[HSE06+SOC] cubic PtBaGe (P2₁3): electrical conductivity per relaxation time σ/τ of the undoped material at 300 K = 120 ×10¹⁸ per Ω m s, electrical conductivity per relaxation time σ/τ of the undoped material at 600 K = 120 ×10¹⁸ per Ω m s, electrical conductivity per relaxation time σ/τ of the undoped material at 900 K = 120 ×10¹⁸ per Ω m s
[r2SCAN+U+rVV10] Ta2VF12 (P-1), (011) surface, ending in F over F and F: outward relaxation of surface F atoms relative to the slab center = -0.07 Å
[DFT-r2SCAN] orthorhombic CuTa₅ (Cmmm): DOS(EF) = 1.02 per eV per atom
[DFT-r2SCAN] tetragonal ZnRu₂Ba₂Sb₄ (P4/nmm): volumetric mass density = 7.13 g cm⁻³, decomposition energy (negative if stable) = 156 meV atom⁻¹, cohesive energy = 3.69 eV atom⁻¹, electronic density of states at the Fermi level N(EF) = 0.54 per eV per atom
[r2SCAN+U] orthorhombic VCrMgO₄ (Imma): mh* along c = 2.2 m₀, effective mass of holes in the a direction = 5.6 m₀, b-axis hole mass mh,b = 6.6 m₀
[r2SCAN+U] monoclinic FeMgP₄O₁₂ (C2/c), at 300 K: CV = 2.18 MJ/(m³ K)
[DFT-HSE06] tetragonal CuMoTiHf (P4mm), on the lattice of HfTiMoPd: softest optical mode frequency at q = 0 (negative if unstable) = 81.70 1/cm
[DFT-r2SCAN] TlCu6O8Br (Fm-3m): avg. Bader charge (Tl) = 1.69 e, avg. Bader charge (Cu) = 1.20 e, avg. Bader charge (Br) = -0.70 e, avg. Bader charge (O) = -1.03 e